Computed values

r²SCAN gives La5Sn2O12 (space group C2/m) a total DOS at the Fermi energy calculated with SOC of 0.51 per eV per atom.
r²SCAN predicts that tetragonal MnPt6Zn (space group P4/mmm, #123) has a total DOS at the Fermi energy calculated with SOC of 0.73 per eV per atom and a cohesive energy including spin-orbit coupling of 4.87 eV per atom.
r²SCAN predicts that monoclinic Mg3MnTa2N6 (space group C2/m, #12) has a total DOS at the Fermi energy calculated with SOC of 0.10 per eV per atom and a cohesive energy including spin-orbit coupling of 5.51 eV per atom.
r²SCAN predicts that Y4Pt3Ga (space group Pmm2) has a total DOS at the Fermi energy calculated with SOC of 0.64 per eV per atom.
r²SCAN predicts that monoclinic Pd3Pt4Al2 (space group C2/m, #12) has a total DOS at the Fermi energy calculated with SOC of 0.57 per eV per atom.
r2SCAN+rVV10 predicts that monoclinic Rb2PuZrTe4 (space group P2/m, #10) has a total DOS at the Fermi energy calculated with SOC of 0.52 per eV per atom.
r²SCAN predicts that orthorhombic SrPt5Ge2 (space group Immm, #71) has a total DOS at the Fermi energy calculated with SOC of 0.31 per eV per atom.
r2SCAN+rVV10 predicts that monoclinic Sr3Rh2Sb4 (space group C2/m, #12) has a total DOS at the Fermi energy calculated with SOC of 0.43 per eV per atom.
r2SCAN+rVV10 predicts that LaYBi (space group Cmcm) has a total DOS at the Fermi energy calculated with SOC of 0.56 per eV per atom.
r2SCAN+rVV10 gives monoclinic Rh3Bi2Te2 (space group C2/m, #12) a total DOS at the Fermi energy calculated with SOC of 0.59 per eV per atom.
r²SCAN predicts that tetragonal Hf2CuBi3 (space group P-4m2, #115) has a total DOS at the Fermi energy calculated with SOC of 0.63 per eV per atom.
r²SCAN predicts that tetragonal Ac3Cu2AmO8 (space group P4mm, #99) has a total DOS at the Fermi energy calculated with SOC of 0.26 per eV per atom.
r²SCAN predicts that orthorhombic Ba4GaSn3 (space group Pmm2, #25) has a total DOS at the Fermi energy calculated with SOC of 0.39 per eV per atom.
r2SCAN+rVV10 predicts that monoclinic Au3Sn2Bi2 (space group C2/m, #12) has a total DOS at the Fermi energy calculated with SOC of 0.35 per eV per atom.
r²SCAN gives cubic YPt4Sn12 (space group Im-3, #204) a total DOS at the Fermi energy calculated with SOC of 0.47 per eV per atom.
r²SCAN predicts that tetragonal Pt2MnGa has a total DOS at the Fermi energy calculated with SOC of 0.29 per eV per atom.
r2SCAN+rVV10 predicts that tetragonal Sr2SnAs2 (space group P4/mbm, #127) has a total DOS at the Fermi energy calculated with SOC of 0.44 per eV per atom.
r²SCAN predicts that Y8InSn5 (space group I-4) has a total DOS at the Fermi energy calculated with SOC of 0.49 per eV per atom.
r²SCAN gives orthorhombic Y2Sc5Ir3 (space group Cmc21, #36) a total DOS at the Fermi energy calculated with SOC of 1.02 per eV per atom and a cohesive energy including spin-orbit coupling of 5.49 eV per atom.
r²SCAN predicts that monoclinic Bi5In2O12 (space group C2/m, #12) has a total DOS at the Fermi energy calculated with SOC of 0.21 per eV per atom.
r²SCAN predicts that tetragonal Pd6AuZn2 (space group P42/mnm, #136) has a total DOS at the Fermi energy calculated with SOC of 0.46 per eV per atom.
r2SCAN+rVV10 gives rhombohedral Y3Te2 (space group R-3m, #166) a total DOS at the Fermi energy calculated with SOC of 0.58 per eV per atom.
r²SCAN predicts that orthorhombic Ta3ZnN (space group Cmcm, #63) has a total DOS at the Fermi energy calculated with SOC of 0.32 per eV per atom and a cohesive energy including spin-orbit coupling of 6.39 eV per atom.
r²SCAN predicts that Magnéli phase W10O29 has a total DOS at the Fermi energy calculated with SOC of 0.10 per eV per atom and a cohesive energy including spin-orbit coupling of 6.36 eV per atom.